Task: estimate the r2SCAN+rVV10 result for RbAlI3 in P21/c.
Answer: volume of the conventional unit cell (Z = 4) 855.0 Å³

Task: estimate the r2SCAN+D4 result for InNH2 in R3m.
Answer: volume of the conventional unit cell (hexagonal axes) 157.2 Å³, number of atoms in the cell 12 and volume per atom 13.10 Å³

Task: estimate the MACE-MPA-0 (machine-learned potential) result for Zr5Hg in P4/mmm.
Answer: volume of the conventional unit cell 136.7 Å³ and number of formula units Z 1

Task: estimate the PBE+D3(BJ) result for In3B5N8 in Imm2.
Answer: volume of the conventional unit cell (32 atoms) 338.5 Å³